Calculated properties

F6MgRbTi [Imma] by r2SCAN+U → minimum magnesium–fluorine bond distance d_min 1.93 Å, minimum titanium–fluorine bond distance d_min 1.95 Å, minimum rubidium–fluorine bond distance d_min 2.93 Å
Ba10In2N3 [C2/m] by r2SCAN+rVV10 → minimum barium–nitrogen bond distance d_min 2.62 Å, minimum barium–indium bond distance d_min 3.69 Å
Mn2Rh6B [Fm-3m] by r2SCAN meta-GGA → minimum rhodium–boron bond distance d_min 2.03 Å, minimum manganese–rhodium bond distance d_min 2.77 Å
LuCmTe3 [Cmcm] by r2SCAN+rVV10 → minimum lutetium–tellurium bond distance d_min 2.93 Å, dNN(Cm–Te) 3.10 Å
LaN4Y3 [P2/c] by r2SCAN meta-GGA → minimum yttrium–nitrogen bond distance d_min 2.42 Å, minimum lanthanum–nitrogen bond distance d_min 2.55 Å
Ge4U5 [P6_3/mcm] by r2SCAN meta-GGA → minimum uranium–germanium bond distance d_min 2.91 Å, U–U nearest-neighbor distance 3.00 Å
AsBr3Ca3 [Pm-3m] by r2SCAN+rVV10 → minimum calcium–arsenic bond distance d_min 2.94 Å, minimum calcium–bromine bond distance d_min 2.94 Å
wurtzite AlSb by r2SCAN+rVV10 → minimum aluminum–antimony bond distance d_min 2.66 Å
BHfInZr2 [P4/mmm] by r2SCAN meta-GGA → minimum hafnium–boron bond distance d_min 2.30 Å, minimum zirconium–boron bond distance d_min 2.33 Å, minimum zirconium–indium bond distance d_min 3.27 Å
Al2O9PuSr3 [P-3m1] by r2SCAN meta-GGA → minimum aluminum–oxygen bond distance d_min 1.87 Å, minimum plutonium–oxygen bond distance d_min 2.05 Å, minimum strontium–oxygen bond distance d_min 2.63 Å
Cl4F3Mn2Rb3 [Imm2] by r2SCAN+U → minimum manganese–fluorine bond distance d_min 2.12 Å, minimum manganese–chlorine bond distance d_min 2.54 Å, minimum rubidium–fluorine bond distance d_min 2.93 Å, minimum rubidium–chlorine bond distance d_min 3.15 Å
Ba3Al2Se6 [C2/c] by r2SCAN+rVV10 → minimum aluminum–selenium bond distance d_min 2.35 Å, minimum barium–selenium bond distance d_min 3.22 Å
Ba2Cu2RuO6 [C2/m] by r2SCAN meta-GGA → minimum copper–oxygen bond distance d_min 1.83 Å, minimum ruthenium–oxygen bond distance d_min 1.96 Å, minimum barium–oxygen bond distance d_min 2.72 Å
C30H26CuN4O4 [P-1] by r2SCAN+rVV10 → minimum nitrogen–hydrogen bond distance d_min 1.03 Å, minimum hydrogen–carbon bond distance d_min 1.08 Å, minimum carbon–oxygen bond distance d_min 1.25 Å, minimum nitrogen–carbon bond distance d_min 1.33 Å, C–C nearest-neighbor distance 1.39 Å, minimum copper–oxygen bond distance d_min 1.96 Å
AmO12Re3 [P6_3/m] by r2SCAN meta-GGA → minimum rhenium–oxygen bond distance d_min 1.70 Å, minimum americium–oxygen bond distance d_min 2.44 Å
In2Se3Zr [P2_1/m] by r2SCAN+rVV10 → minimum zirconium–selenium bond distance d_min 2.62 Å, minimum indium–selenium bond distance d_min 2.87 Å